Computed values

Q: What does DFT-r2SCAN give for Zr3NbPd2 in P4/mmm?
A: The size of the Pd NMR quadrupolar coupling C$_{Q}$ is 81.6 MHz and the highest nuclear quadrupole resonance frequency of palladium is 24.5 MHz.

Q: What does r2SCAN+rVV10 give for BiInS$_{3}$ in Pnma, #62?
A: The size of the In NMR quadrupolar coupling C$_{Q}$ is 111 MHz and the highest nuclear quadrupole resonance frequency of indium is 17.6 MHz.

Task: estimate the r2SCAN+rVV10 result for Rb$_{2}$NbSe$_{2}$S in C2/m, #12.
Answer: size of the S NMR quadrupolar coupling C$_{Q}$ 3.79 MHz and highest nuclear quadrupole resonance frequency of sulfur 1.91 MHz

Task: estimate the r2SCAN+rVV10 result for SrAsSe$_{3}$ in P2$_{1}$/c, #14.
Answer: size of the As NMR quadrupolar coupling C$_{Q}$ 7.85 MHz and highest nuclear quadrupole resonance frequency of arsenic 4.38 MHz

Task: estimate the DFT-r2SCAN result for HfZrTiIn in P4/nmm.
Answer: size of the Zr NMR quadrupolar coupling C$_{Q}$ 36.1 MHz, highest nuclear quadrupole resonance frequency of zirconium 10.8 MHz, Ti-site V$_{zz}$ 0.99 ×10²¹ V/m², (V$_{xx}$ − V$_{yy}$)/V$_{zz}$ at the Ti site 0.10, size of the Ti NMR quadrupolar coupling C$_{Q}$ 5.90 MHz and highest nuclear quadrupole resonance frequency of titanium 1.26 MHz

Q: What does r2SCAN+rVV10 give for C19H12ClN5O2S in P-1?
A: The size of the Cl NMR quadrupolar coupling C$_{Q}$ is 68.7 MHz and the highest nuclear quadrupole resonance frequency of chlorine is 34.4 MHz.

Q: What does r2SCAN+U give for cobalt sulfate in Pmn2$_{1}$, #31?
A: The size of the S NMR quadrupolar coupling C$_{Q}$ is 4.50 MHz and the highest nuclear quadrupole resonance frequency of sulfur is 2.25 MHz.

Q: What does r2SCAN+rVV10 give for C$_{16}$H$_{13}$IN$_{2}$O in P$\bar{1}$, #2?
A: The size of the I NMR quadrupolar coupling C$_{Q}$ is 1772 MHz and the highest nuclear quadrupole resonance frequency of iodine is 531 MHz.

Q: What does r2SCAN+U give for MnTcO4F in C2/m?
A: The size of the Tc NMR quadrupolar coupling C$_{Q}$ is 2.38 MHz, the highest nuclear quadrupole resonance frequency of technetium is 0.375 MHz, the F-site V$_{zz}$ is 4.63 ×10²¹ V/m² and the (V$_{xx}$ − V$_{yy}$)/V$_{zz}$ at the F site is 0.99.

Q: What does DFT-r2SCAN give for LaAlGe2O7 in P21/c?
A: The size of the Al NMR quadrupolar coupling C$_{Q}$ is 5.39 MHz and the highest nuclear quadrupole resonance frequency of aluminum is 1.56 MHz.

Q: What does r2SCAN+rVV10 give for CuGaP2Cl4 in Ccce?
A: The size of the Ga NMR quadrupolar coupling C$_{Q}$ is 18.1 MHz, the highest nuclear quadrupole resonance frequency of gallium is 10.3 MHz, the P-site V$_{zz}$ is 3.29 ×10²¹ V/m² and the (V$_{xx}$ − V$_{yy}$)/V$_{zz}$ at the P site is 0.98.

Task: estimate the r2SCAN+U+rVV10 result for NbVCl6 in P-31m.
Answer: size of the V NMR quadrupolar coupling C$_{Q}$ 0.320 MHz, highest nuclear quadrupole resonance frequency of vanadium 0.069 MHz, Cl-site V$_{zz}$ -6.23 ×10²¹ V/m², (V$_{xx}$ − V$_{yy}$)/V$_{zz}$ at the Cl site 0.87, size of the Cl NMR quadrupolar coupling C$_{Q}$ 12.3 MHz and highest nuclear quadrupole resonance frequency of chlorine 6.89 MHz